wurtzite CdSe (P63mc), Ta on Cd's site; HSE06 (remark: further charges may be stable); trap level Et − Ev (+3/+2): 0.67 eV; trap depth Ec − Et (+3/+2): 0.91 eV; trap level Et − Ev (+2/+1): 1.08 eV; trap depth Ec − Et (+2/+1): 0.51 eV
ordered Hf0.5Zr0.5O2 (Pc), defect pair of zirconium-site aluminum and hafnium-site yttrium, ordered mixed crystal; r2SCAN; trap level Et − Ev (0/-2): 0.62 eV
hafnium(IV) oxide (Pca21), hafnium-site silver; HSE06; trap level Et − Ev (-2/-3): 2.85 eV; trap depth Ec − Et (-2/-3): 3.23 eV
yttrium orthoscandate (Ibca), scandium-site zirconium, direct coordinates 0.46 0 0.25, Wyckoff symbol 8c; DD-RSH-CAM; trap level Et − Ev (+1/0): 5.93 eV; trap depth Ec − Et (+1/0): 1.01 eV; trap level Et − Ev (0/-1): 6.16 eV; trap depth Ec − Et (0/-1): 0.78 eV; trap level Et − Ev (-1/-2): 6.54 eV; trap depth Ec − Et (-1/-2): 0.40 eV
GaAlTe3 (Cc), gallium-site magnesium; r2SCAN+rVV10 with HSE06 band edges; trap level Et − Ev (0/-1): 0.04 eV; trap depth Ec − Et (0/-1): 1.36 eV
Ba4In2Te2Se5 (P4/mbm), selenium vacancy, position 2a, x/a = 0, y/b = 0, z/c = 0; DD-RSH-CAM (remark: further charges may be stable); trap level Et − Ev (+2/0): 2.26 eV; trap depth Ec − Et (+2/0): 0.82 eV
ZnBe3Te4 (P-43m), interstitial H; DD-RSH-CAM; trap level Et − Ev (+1/-1): 0.90 eV; trap depth Ec − Et (+1/-1): 2.11 eV
magnesite (magnesium carbonate) (R-3c), magnesium-site aluminum; HSE06 (remark: further charges may be stable); trap level Et − Ev (+1/0): 6.77 eV; trap depth Ec − Et (+1/0): 0.40 eV
indium(II) sulfide (I4/mmm), indium vacancy; HSE06; trap level Et − Ev (0/-1): 0.00 eV; trap depth Ec − Et (0/-1): 0.62 eV
antipolar orthorhombic zirconium(IV) oxide, zirconium-site niobium; HSE06; trap level Et − Ev (+1/0): 3.74 eV; trap depth Ec − Et (+1/0): 1.63 eV; trap level Et − Ev (0/-1): 4.33 eV; trap depth Ec − Et (0/-1): 1.05 eV
Ca2BiVO6 (Cmc21), hydrogen at an interstitial site; r2SCAN with HSE06 band edges (remark: further charges may be stable); trap level Et − Ev (+1/-1): 2.89 eV; trap depth Ec − Et (+1/-1): 1.32 eV
ordered Cd0.5Zn0.5Se (Cm), selenium vacancy, position 2a, x/a = 0.93, y/b = 0, z/c = 0.32; DD-RSH-CAM (remark: further charges may be stable); trap level Et − Ev (+2/0): 1.58 eV; trap depth Ec − Et (+2/0): 0.81 eV
PdSe2 (P21/c), As on Se's site; HSE06; trap level Et − Ev (+1/0): 0.07 eV; trap depth Ec − Et (+1/0): 0.97 eV; trap level Et − Ev (0/-1): 0.41 eV; trap depth Ec − Et (0/-1): 0.62 eV
pyrite-type SnO2 (Pa-3), F on O's site; r2SCAN with HSE06 band edges; trap level Et − Ev (+1/0): 2.56 eV; trap depth Ec − Et (+1/0): 0.01 eV
lithium antimony hexafluoride (R-3), antimony-site silicon; HSE06; trap level Et − Ev (+1/0): 2.03 eV; trap depth Ec − Et (+1/0): 5.73 eV; trap level Et − Ev (0/-1): 2.46 eV; trap depth Ec − Et (0/-1): 5.30 eV
Ba2TiO4 (P21/c), Ba vacancy, site 4e at 0.31 0.16 0.07; HSE06 (remark: further charges may be stable); trap level Et − Ev (+2/+1): 0.58 eV; trap depth Ec − Et (+2/+1): 5.18 eV; trap level Et − Ev (+1/0): 0.91 eV; trap depth Ec − Et (+1/0): 4.85 eV; trap level Et − Ev (0/-2): 1.14 eV; trap depth Ec − Et (0/-2): 4.62 eV
GaAlO3 (Pna21), hydrogen at an interstitial site; r2SCAN with HSE06 band edges; trap level Et − Ev (+1/-1): 4.73 eV; trap depth Ec − Et (+1/-1): 0.56 eV
matlockite-type SrClF (P4/nmm), F vacancy; r2SCAN with HSE06 band edges; trap level Et − Ev (+1/0): 5.35 eV; trap depth Ec − Et (+1/0): 2.02 eV; trap level Et − Ev (0/-1): 6.91 eV; trap depth Ec − Et (0/-1): 0.46 eV
CsK2Sb (Fm-3m), Sb vacancy; HSE06; trap level Et − Ev (+2/+1): 0.55 eV; trap depth Ec − Et (+2/+1): 1.22 eV; trap level Et − Ev (+1/0): 1.76 eV; trap depth Ec − Et (+1/0): 0.01 eV
Sr2MgBiSb (Cmc21), C on Bi's site; r2SCAN+rVV10 with HSE06 band edges (remark: further charges may be stable); trap level Et − Ev (0/-1): 0.35 eV; trap depth Ec − Et (0/-1): 0.83 eV
Ta4Co5As5 (I-4), arsenic-site tellurium, direct coordinates 0 0.5 0.25, Wyckoff symbol 2c; HSE06; trap level Et − Ev (+1/0): 1.83 eV; trap depth Ec − Et (+1/0): 0.05 eV
clinopyroxene zinc metasilicate (C2/c), antisite zinc on the silicon sublattice; r2SCAN with HSE06 band edges (remark: further charges may be stable); trap level Et − Ev (-1/-2): 2.76 eV; trap depth Ec − Et (-1/-2): 2.79 eV
CdZn4Se4S (Imm2), sulfur-site fluorine; r2SCAN with HSE06 band edges; trap level Et − Ev (+1/-1): 1.75 eV; trap depth Ec − Et (+1/-1): 0.55 eV
ordered Hf0.5Ti0.5O2 (I41/a), antisite titanium on the hafnium sublattice; r2SCAN with HSE06 band edges; trap level Et − Ev (+2/0): 0.68 eV; trap depth Ec − Et (+2/0): 4.29 eV; trap level Et − Ev (0/-1): 3.70 eV; trap depth Ec − Et (0/-1): 1.27 eV; trap level Et − Ev (-1/-2): 4.22 eV
Si2ON2 (Cmc21), Co on Si's site; HSE06; trap level Et − Ev (+1/0): 0.00 eV; trap depth Ec − Et (+1/0): 6.58 eV; trap level Et − Ev (0/-1): 1.28 eV; trap depth Ec − Et (0/-1): 5.30 eV; trap level Et − Ev (-1/-2): 3.49 eV; trap depth Ec − Et (-1/-2): 3.10 eV
Sr2CaBN3 (P4/mmm), strontium-site lanthanum; HSE06; trap level Et − Ev (+1/0): 1.70 eV; trap depth Ec − Et (+1/0): 0.00 eV
Ba3P6O6N8 (P-3), barium-site samarium, position 1a, x/a = 0, y/b = 0, z/c = 0; HSE06 (remark: 4f levels left out); trap level Et − Ev (+1/-1): 3.45 eV; trap depth Ec − Et (+1/-1): 2.57 eV; trap level Et − Ev (-1/-3): 3.95 eV; trap depth Ec − Et (-1/-3): 2.08 eV
gold sesquioxide (Fdd2), oxygen-site nitrogen, Wyckoff site 16b, x = 0.02, y = 0.33, z = 0.13; HSE06; trap level Et − Ev (0/-1): 1.99 eV; trap depth Ec − Et (0/-1): 0.52 eV
magnesium bismuthate (P42/mnm), magnesium-site lithium; r2SCAN with HSE06 band edges (remark: further charges may be stable); trap level Et − Ev (+1/-1): 0.78 eV
LaYTe3 (Cmcm), Mg on Y's site; DD-RSH-CAM; trap level Et − Ev (0/-1): 0.02 eV; trap depth Ec − Et (0/-1): 0.59 eV
KAuS5 (Ibam), P on S's site, site 16k at 0.21 0.18 0.11; HSE06; trap level Et − Ev (+1/0): 0.71 eV; trap depth Ec − Et (+1/0): 1.91 eV; trap level Et − Ev (0/-1): 1.61 eV; trap depth Ec − Et (0/-1): 1.00 eV
ordered GeSe0.75S0.25 (P-1), germanium-site tantalum, Wyck. 2i, x/a = 0.24, y/b = 0.62, z/c = 0.62; r2SCAN+rVV10 with HSE06 band edges; trap level Et − Ev (0/-1): 0.97 eV; trap depth Ec − Et (0/-1): 0.48 eV; trap level Et − Ev (-1/-2): 1.24 eV; trap depth Ec − Et (-1/-2): 0.21 eV